First-principles data

Formula & Symmetry & Theory & Remark & Result \\
\hline
Fe3Rh & Pm-3m & PET-OMat-S (machine-learned potential) & not the ground state & volume of the unit cell 48.44 Å³; number of atoms in the cell 4 \\
Hf$_{4}$TiAl$_{3}$ & Fmmm, No. 69 & DFT (r2SCAN) & - & volume of the unit cell (32 atoms) 603.5 Å³ \\
Pb3S2Se & Immm & DFT (LDA) & - & volume of the unit cell 304.3 Å³; number of atoms in the cell 12 \\
B11 ZrAg & P4/nmm, No. 129 & MEAM (force field) & - & volume of the unit cell 79.85 Å³; number of formula units Z 2 \\
RhAu$_{5}$Zn$_{6}$ & Immm, No. 71 & DFT (r2SCAN) & - & volume of the unit cell 365.0 Å³; number of formula units Z 2 \\
TaCu3Zn2 & P4/mmm & hybrid DFT (HSE06) & - & volume of the unit cell (6 atoms) 81.91 Å³; volume per atom 13.65 Å³ \\
CsCo2F7 & Pmma & r2SCAN+U & - & volume of the unit cell 300.2 Å³; number of formula units Z 2 \\
ScBC & Cmcm, No. 63 & DFT (r2SCAN) & - & volume of the unit cell 129.5 Å³; number of atoms in the cell 12 \\
Al$_{2}$NP & P3m1, No. 156 & PBE+D3(BJ) & - & volume of the unit cell 162.3 Å³; number of formula units Z 3 \\
TcO(SO$_{4}$) & C2/c, No. 15 & DFT (r2SCAN) & - & volume of the unit cell 337.4 Å³; number of atoms in the cell 28; volume per atom 12.05 Å³ \\
MnTcSb2O6 & R3 & DFT (r2SCAN) & - & volume of the unit cell (hexagonal axes, Z = 3) 490.2 Å³ \\
ZrNbMn$_{2}$ & P4/mmm, No. 123 & MACE-MPA-0 (machine-learned potential) & - & volume of the unit cell (Z = 1) 61.42 Å³ \\